HSE06 hybrid DFT gives In2Cu2SeS3 in #5 a unit cell volume of 357.3 Å³ and a number of formula units Z of 2.